Computed values

AcSb₃S₆ (P2₁/m, monoclinic) by r2SCAN+rVV10 → E_hull 13 meV atom⁻¹, E_coh per atom 3.93 eV atom⁻¹, D_calc 4.93 g/cm^3, ΔEf with SOC -0.857 eV atom⁻¹
Zr2Ni2InBi (I-42d), electrons by r2SCAN + SOC (remark: The undoped crystal's own electrons and holes change the coefficient by 10 μV/K or more up to 10¹⁹ per cm³ at 600 K and up to 10²⁰ at 900 K, and the second set's often at heavier doping and lower temperature too. Those values hang on the gap, and on giving electrons and holes the same relaxation time. HSE06 gives these bands a gap of 0.50 eV) → maximum S²σ/τ at 300 K 15 ×10¹⁰ W/(m K² s), maximum S²σ/τ at 600 K 35 ×10¹⁰ W/(m K² s), maximum S²σ/τ at 900 K 58 ×10¹⁰ W/(m K² s)
tricalcium dinitride (Ca₃N₂) (P3̄m1, trigonal) by the RPA on formation and cohesion (on r2SCAN's orbitals) → compound formation energy from RPA total energies -0.74 eV atom⁻¹, RPA cohesive energy 3.58 eV atom⁻¹ [observed: Ca3N2 (Ia-3): formation enthalpy = -108.2 kcal/mol (298 K)]
Ag2ZnSnS4 (I-4) by r2SCAN → binding energy Eb of the Frohlich hole polaron 24 meV, Fröhlich polaron binding energy Ep (electron) 12 meV
CsNaHgS2 (C2/m), neutral H interstitial, 30-atom cell by r2SCAN → greatest distance moved by any host atom 0.617 Å
Sr₂Cu₃ (Cmcm, orthorhombic) by r2SCAN → Fermi-level DOS projected onto Sr 4d orbitals (per eV per Sr atom) 0.56, Fermi-level DOS projected onto Cu 3d orbitals (per eV per Cu atom) 0.062
CaH₂P₄O₁₂ (P2₁/c, monoclinic), for T = 300 K by r2SCAN → median MFP of heat-carrying phonons 14 nm, median group speed of heat-conducting phonon modes 2.4 km/s
cubic antiperovskite Ca₃PN by HSE06 + SOC → intrinsic carrier concentration at 900 K 2.6e+15 cm⁻³
C₁₂H₁₅NO₂ (P2₁, monoclinic) by r2SCAN + SOC → valence-band spin splitting 0.00 meV, conduction-band spin splitting 0.00 meV
scandium sesquiselenide (Sc₂Se₃) (Fddd, orthorhombic), (103)-oriented surface by r2SCAN+rVV10 → E_surf 0.6 J/m^2
Ta₂VSe₂S₄ (Cm, monoclinic) by r2SCAN+rVV10 → net magnetic moment μ 0.0 μ_B/atom
Y3RhC4 (Immm) by r2SCAN → B0 155 GPa
SrMg₁₄MnO₁₆ (Pmmm, orthorhombic) by r2SCAN+U → mean Bader atomic volume of strontium 12.9 Å^3, mean Bader atomic volume of magnesium 4.7 Å^3, mean Bader atomic volume of manganese 9.0 Å^3, mean Bader atomic volume of oxygen 14.6 Å^3
Sr₂Mg₃Ag₂ (C2/m, monoclinic) by r2SCAN → unscreened free-carrier plasma energy ħω_p 4.55 eV, smallest principal value of unscreened ħω_p 3.87 eV, lowest plasmon energy 8.67 eV, Q_LSP (−ε′/ε″) at 633 nm 1.1, αs (opaque sample) 26 %, VLT (10 nm film) 39 %
ScNaF₄ (P4/mmm, tetragonal) by r2SCAN → D_calc 3.471 g/cm^3, average nearest-neighbour interatomic distance 2.181 Å, lattice parameter a 3.579 Å, lattice constant c 5.375 Å, average nearest-neighbor distance at the 8-coordinate Na site 2.331 Å
Ra₂B₅O₉I (Pnn2, orthorhombic), antisite O on the I sublattice (O_I), crystallographic site 2a located at 0, 0, 0.64 by r2SCAN with HSE06 band edges → unpaired electron count at charge 0 1, unpaired electron count at charge -1 0.00
MoRhPt (I4mm, tetragonal) by OFR2 → cell volume per atom 15 Å^3/atom
TbHoO₂(CN₂) (P3m1, trigonal) by r2SCAN (remark: 4f levels left out) → E_hull 1 meV atom⁻¹, D_calc 6.77 g/cm^3
IrCd₇Zn₈Sn₁₆Sb₃₂ (P4̄, tetragonal) by r2SCAN+rVV10 → formation energy per atom 0.0 eV atom⁻¹
Sm(OH)₂Cl (Pnma, orthorhombic), for T = 300 K by r2SCAN → median heat-carrier speed in the least thermally conductive direction 1.8 km/s, median lifetime of heat-carrying phonons along the direction of lowest thermal conductivity 22 ps
BaSi(PO₄)₂ (C2/m, monoclinic), for T = 600 K by r2SCAN → cubic anharmonic force as a percentage of the harmonic force at classical thermal displacements 17, percent 4-phonon contribution to τ⁻¹ of heat-carrying phonons 17, Wigner coherence term as a percentage of total κL 20
Bi₂Se₂S (Immm, orthorhombic) by r2SCAN+rVV10 → shear modulus 19.8 GPa, modulus of elasticity in tension 50.0 GPa, ν 0.26, D_calc 6.95 g/cm^3, B 30.3 GPa, elastic anisotropy (universal index) 4.1
Cs2SbOF5 (I4mm) by G0W0+BSE → Eb^exc of the direct-exciton ground state 3.035 eV, optical gap (lowest bright exciton) 3.864 eV, refractive index at λ = 589 nm from the Bethe–Salpeter equation 1.474
MgCdHgSe₃ (Imm2, orthorhombic) by PBEsol → transverse elastic wave velocity in the polycrystal 1.603 km/s, ΘD (elastic) 177.8 K
MoSi₂(110) (I4/mmm) on top of Pd₃P₂S₈(0001) (P3̄m1) by r2SCAN+rVV10 (remark: this method failed a lab check: work of separation) → ideal work of separation 0.23 J/m^2
Ti₅NbCo₄ (P4/mmm, tetragonal) by r2SCAN → first-neighbor distance r(Ti–Co) 2.58 Å, first-neighbor distance r(Ti–Nb) 2.90 Å
CsRbLi₂S₂ (P4mm, tetragonal) by r2SCAN → wavenumber of the lowest-lying optical phonon at the Brillouin zone centre (negative if imaginary) 65.39 cm⁻¹, average electronic part of the relative permittivity 3.678, mean long-wavelength refractive index 1.918, Δn (ne − no) -0.037
NiPd₂ (Immm, orthorhombic) by r2SCAN → μ_0M_s 0.45 T
MgBeSe₂ (P2/m, monoclinic) by r2SCAN+rVV10 → net magnetic moment μ 0.0 μ_B/atom
Sc₅MgIn₂ (P4/mmm, tetragonal) by r2SCAN → largest local moment 0.73 μ_B, μ_0M_s 0.00 T, absolute DOS spin polarization at EF 0.00 %, energetic preference for ferromagnetism over the lowest-lying alternative ordering -14 meV per magnetic atom
Cd₃PuO₆ (R3̄, rhombohedral) by r2SCAN → first-neighbor distance r(Pu–O) 2.01 Å, first-neighbor distance r(Cd–O) 2.18 Å
CsNH2SO3 (P21/c) by r2SCAN → B0 17 GPa